Br1 Cl3 Mg1 Rb2 (Immm, No. 71)
functional: r2SCAN+rVV10 shifted to the HSE06 gap
direct absorption onset at α = 1 μm⁻¹: 6.19 eV
computed absorption threshold measured from the band-gap energy: 0.40 eV
direct absorption onset at α = 10 μm⁻¹: 6.85 eV
direct-transition absorption coefficient α(589 nm): 0.00 per μm
η<sub>max</sub> of an ideal 0.5 μm thick solar cell (direct transitions only): 0.0 %

Cd1 Cl3 F1 Rb2 (Immm, No. 71)
functional: r2SCAN+rVV10 shifted to the HSE06 gap
direct absorption onset at α = 1 μm⁻¹: 5.54 eV
computed absorption threshold measured from the band-gap energy: 0.55 eV
direct absorption onset at α = 10 μm⁻¹: 6.20 eV
direct-transition absorption coefficient α(589 nm): 0.00 per μm
η<sub>max</sub> of an ideal 0.5 μm thick solar cell (direct transitions only): 0.0 %

F4 Fe1 Li2 (P2<sub>1</sub>/c, No. 14)
functional: r2SCAN+U shifted to the HSE06 gap
direct absorption onset at α = 1 μm⁻¹: 6.17 eV
computed absorption threshold measured from the band-gap energy: 1.85 eV
direct absorption onset at α = 10 μm⁻¹: 7.18 eV
direct-transition absorption coefficient α(589 nm): 0.00 per μm
η<sub>max</sub> of an ideal 0.5 μm thick solar cell (direct transitions only): 0.0 %

Cd4 O14 Te4 (P-1, No. 2)
functional: r2SCAN shifted to the HSE06 gap
direct absorption onset at α = 1 μm⁻¹: 3.96 eV
computed absorption threshold measured from the band-gap energy: 0.36 eV
direct absorption onset at α = 10 μm⁻¹: 4.26 eV
direct-transition absorption coefficient α(589 nm): 0.00 per μm
η<sub>max</sub> of an ideal 0.5 μm thick solar cell (direct transitions only): 0.1 %

Ca1 O8 P2 Si1 (C2/m, No. 12)
functional: r2SCAN shifted to the HSE06 gap
direct absorption onset at α = 1 μm⁻¹: 8.18 eV
computed absorption threshold measured from the band-gap energy: 0.63 eV
direct absorption onset at α = 10 μm⁻¹: 9.02 eV
direct-transition absorption coefficient α(589 nm): 0.00 per μm
η<sub>max</sub> of an ideal 0.5 μm thick solar cell (direct transitions only): 0.0 %

KBa2Nb3O10 (P4/mmm)
functional: r2SCAN shifted to the HSE06 gap
direct absorption onset at α = 1 μm⁻¹: 3.82 eV
computed absorption threshold measured from the band-gap energy: 0.99 eV
direct absorption onset at α = 10 μm⁻¹: 4.29 eV
direct-transition absorption coefficient α(589 nm): 0.00 per μm
η<sub>max</sub> of an ideal 0.5 μm thick solar cell (direct transitions only): 0.2 %

O1 Rb2 S2 Si1 (C2/m, No. 12)
functional: r2SCAN+rVV10 shifted to the HSE06 gap
direct absorption onset at α = 1 μm⁻¹: 4.93 eV
computed absorption threshold measured from the band-gap energy: 0.35 eV
direct absorption onset at α = 10 μm⁻¹: 5.24 eV
direct-transition absorption coefficient α(589 nm): 0.00 per μm
η<sub>max</sub> of an ideal 0.5 μm thick solar cell (direct transitions only): 0.0 %

K1 Li1 O4 S1 (Pna2<sub>1</sub>, No. 33)
functional: r2SCAN shifted to the HSE06 gap
direct absorption onset at α = 1 μm⁻¹: 8.50 eV
computed absorption threshold measured from the band-gap energy: 1.14 eV
direct absorption onset at α = 10 μm⁻¹: 9.41 eV
direct-transition absorption coefficient α(589 nm): 0.00 per μm
η<sub>max</sub> of an ideal 0.5 μm thick solar cell (direct transitions only): 0.0 %

C2H9AsN4O4S (P-1)
functional: r2SCAN+rVV10 shifted to the HSE06 gap
direct absorption onset at α = 1 μm⁻¹: 4.60 eV
computed absorption threshold measured from the band-gap energy: 0.07 eV
direct absorption onset at α = 10 μm⁻¹: 4.64 eV
direct-transition absorption coefficient α(589 nm): 0.00 per μm
η<sub>max</sub> of an ideal 0.5 μm thick solar cell (direct transitions only): 0.0 %

F1 Nb1 O2 (P2<sub>1</sub>2<sub>1</sub>2<sub>1</sub>, No. 19)
functional: r2SCAN shifted to the HSE06 gap
direct absorption onset at α = 1 μm⁻¹: 4.47 eV
computed absorption threshold measured from the band-gap energy: 0.10 eV
direct absorption onset at α = 10 μm⁻¹: 4.52 eV
direct-transition absorption coefficient α(589 nm): 0.00 per μm
η<sub>max</sub> of an ideal 0.5 μm thick solar cell (direct transitions only): 0.0 %

LiGaH4 (Cmcm)
functional: r2SCAN shifted to the HSE06 gap
direct absorption onset at α = 1 μm⁻¹: 6.30 eV
computed absorption threshold measured from the band-gap energy: 0.62 eV
direct absorption onset at α = 10 μm⁻¹: 6.46 eV
direct-transition absorption coefficient α(589 nm): 0.00 per μm
η<sub>max</sub> of an ideal 0.5 μm thick solar cell (direct transitions only): 0.0 %

Cu3 F7 Na1 (C2/c, No. 15)
functional: r2SCAN shifted to the HSE06 gap
direct absorption onset at α = 1 μm⁻¹: 4.89 eV
computed absorption threshold measured from the band-gap energy: 0.08 eV
direct absorption onset at α = 10 μm⁻¹: 5.05 eV
direct-transition absorption coefficient α(589 nm): 0.00 per μm
η<sub>max</sub> of an ideal 0.5 μm thick solar cell (direct transitions only): 0.0 %

Ag1 As1 Mg1 O4 (I-4, No. 82)
functional: r2SCAN shifted to the HSE06 gap
direct absorption onset at α = 1 μm⁻¹: 4.16 eV
computed absorption threshold measured from the band-gap energy: 0.64 eV
direct absorption onset at α = 10 μm⁻¹: 6.31 eV
direct-transition absorption coefficient α(589 nm): 0.00 per μm
η<sub>max</sub> of an ideal 0.5 μm thick solar cell (direct transitions only): 0.1 %

BaSrDyNbO6 (P-1)
functional: r2SCAN shifted to the HSE06 gap
remark: 4f levels left out
direct absorption onset at α = 1 μm⁻¹: 4.87 eV
computed absorption threshold measured from the band-gap energy: 0.16 eV
direct absorption onset at α = 10 μm⁻¹: 5.04 eV
direct-transition absorption coefficient α(589 nm): 0.00 per μm
η<sub>max</sub> of an ideal 0.5 μm thick solar cell (direct transitions only): 0.0 %

Ca1 F5 Fe1 (P2<sub>1</sub>/c, No. 14)
functional: r2SCAN+U shifted to the HSE06 gap
direct absorption onset at α = 1 μm⁻¹: 5.85 eV
computed absorption threshold measured from the band-gap energy: 0.75 eV
direct absorption onset at α = 10 μm⁻¹: 6.03 eV
direct-transition absorption coefficient α(589 nm): 0.00 per μm
η<sub>max</sub> of an ideal 0.5 μm thick solar cell (direct transitions only): 0.0 %

TeSeO4 (Cc)
functional: r2SCAN shifted to the HSE06 gap
direct absorption onset at α = 1 μm⁻¹: 4.31 eV
computed absorption threshold measured from the band-gap energy: 0.12 eV
direct absorption onset at α = 10 μm⁻¹: 4.32 eV
direct-transition absorption coefficient α(589 nm): 0.00 per μm
η<sub>max</sub> of an ideal 0.5 μm thick solar cell (direct transitions only): 0.0 %